Task: estimate the hybrid DFT (HSE06) result for InGeSe (space group R-3m).
Answer: electron Fermi-surface complexity factor calculated with the HSE06 hybrid functional 0.9, HSE06 electron effective mass along the lightest direction 0.08 mₑ, HSE06 electron effective mass along the heaviest direction 0.08 mₑ, HSE06 minimum direct CB1–CB2 splitting near the CBM 0.87 eV, assured Fermi surface complexity factor for electrons from HSE06 0.9 and assured m*<sub>DOS</sub>,e (HSE06) 0.08 mₑ

Q: What does hybrid DFT (HSE06) give for Ge<sub>2</sub>SeZn (space group R3m, no. 160)?
A: The electron Fermi-surface complexity factor calculated with the HSE06 hybrid functional is 3, the HSE06 electron effective mass along the lightest direction is 0.19 mₑ, the HSE06 electron effective mass along the heaviest direction is 0.26 mₑ, the HSE06 minimum direct CB1–CB2 splitting near the CBM is 1 eV, the assured Fermi surface complexity factor for electrons from HSE06 is 3 and the assured m*<sub>DOS</sub>,e (HSE06) is 0.48 mₑ.